crystal  symmetry  case  method  remark  formation energy for E_F in the middle of the band gap [eV]
monoclinic Ag2FO3P  C2/c  interstitial fluorine (F(i)), at the chemical potential limit most favorable to the defect  r²SCAN with HSE06 band edges  further charges may be stable  1.32
MgZn4Se5  P3m1  Zn vacancy, site 1b at 1/3 2/3 0.7, in the growth that favours it most  r²SCAN with HSE06 band edges  -  1.11
half-Heusler BiPdY  -  interstitial hydrogen (H(i)), at the chemical potential limit most favorable to the defect  r²SCAN with HSE06 band edges  -  1.39
21R-CSi  R3m  carbon-on-silicon antisite (CSi), 3a site (0, 0, 0.62), most favorable growth conditions for the defect  r²SCAN with HSE06 band edges  -  3.35
cubic IrPS  P2_13  arsenic dopant on a sulfur site (AsS), at the chemical potential limit most favorable to the defect  r²SCAN with HSE06 band edges  -  0.60
rhombohedral ordered LiTa0.75Nb0.25O3  R3  fluorine dopant on an oxygen site (FO), Wyckoff site 9b, x = 0.05, y = 0.7, z = 0.36, growth conditions minimizing the defect formation energy  r²SCAN with HSE06 band edges  further charges may be stable  -0.82
Mg5CdO6  C2/m  interstitial Mg, in the growth that favours it most  r²SCAN with HSE06 band edges  further charges may be stable  6.52
wurtzite CdTe  P63mc  Te vacancy, in the growth that favours it most  r²SCAN+rVV10 with HSE06 band edges  -  1.80
cubic Be3Se4Zn  P-43m  interstitial beryllium (Be(i)), at the chemical potential limit most favorable to the defect  r²SCAN with HSE06 band edges  -  2.81
monoclinic In3S6Y  P2_1/m  sulfur-site vacancy (VS), Wyckoff site 2e at 0.1, 0.25, 0.45, growth conditions giving the lowest defect formation energy  r²SCAN with HSE06 band edges  further charges may be stable  0.41
Ca4LaO(BO3)3  Cm  Mg on La's site, in the growth that favours it most  r²SCAN with HSE06 band edges  -  0.52
Ba4Ti3O10  Fmm2  O vacancy, site 8c at 0 0.07 0.52, in the growth that favours it most  r²SCAN with HSE06 band edges  further charges may be stable  -2.70
monoclinic MgO10P2Ti2  P2_1/c  nitrogen dopant on an oxygen site (NO), Wyckoff site 4e at 0.26, 0.51, 0.18, growth conditions giving the lowest defect formation energy  r²SCAN with HSE06 band edges  -  2.31
tetragonal Bi4F13K  I-4  barium dopant on a potassium site (BaK), at the chemical potential limit most favorable to the defect  r²SCAN with HSE06 band edges  -  -0.83
chalcopyrite AgGaS2  I-42d  fluorine dopant on a sulfur site (FS), at the chemical potential limit most favorable to the defect  r²SCAN with HSE06 band edges  -  1.18
gamma-B3BiO6  -  bismuth-site vacancy (VBi), at the chemical potential limit most favorable to the defect  r²SCAN with HSE06 band edges  -  1.78